Computed values

## zinc-blende GaSb (F-43m), holes
HSE06+SOC results
maximum power factor per unit relaxation time (PF/τ) at 300 K: 4.1 ×10¹⁰ W/(m K² s)
maximum power factor per unit relaxation time (PF/τ) at 600 K: 15 ×10¹⁰ W/(m K² s)
maximum power factor per unit relaxation time (PF/τ) at 900 K: 32 ×10¹⁰ W/(m K² s)

## ordered Ge0.5Si0.5C (Pmm2, no. 25)
r2SCAN results
V/N: 11.6 Å³/atom

## Ba2Sn3O8 (C2/m), holes
r2SCAN+SOC results
thermoelectric power (TEP) at 600 K with doping of 1e+18 per cubic centimetre: 731 μV K⁻¹
thermoelectric power (TEP) at 600 K with doping of 1e+19 per cubic centimetre: 533 μV K⁻¹
thermoelectric power (TEP) at 600 K with doping of 1e+20 per cubic centimetre: 335 μV K⁻¹
thermoelectric power (TEP) at 600 K with doping of 1e+21 per cubic centimetre: 145 μV K⁻¹

## Ba2RhPt3In4 (P-4m2)
r2SCAN results
EFG Vzz (Ba): 0.59 ×10²¹ V/m²
magnitude of the Ba quadrupole coupling constant: 3.37 MHz
max. NQR freq. (Ba): 1.68 MHz
EFG asymmetry parameter η at the Rh site: 0.00